## tetragonal Zr3Ni12In in P4/mmm, No. 123
r2SCAN meta-GGA results
cell volume V (Z = 1): 204.0 Å³

## monoclinic Be2Zn2TeS3 in Pm, No. 6
r²SCAN+SOC results
cell volume V: 150.9 Å³
number of formula units Z: 1
volume per atom: 18.87 Å³

## HfNTe in P2/c
r2SCAN meta-GGA results
cell volume V (12 atoms): 301.1 Å³

## Al2TaNbO8 in C2/m
GGA-PBE results
cell volume V: 254.3 Å³
number of atoms in the cell: 24